First-principles data

Tm3As2S3 [I4/mmm] was studied in the free ion's multiplets, where its theoretical free-ion effective moment per f ion at room temperature equals 7.6 μB.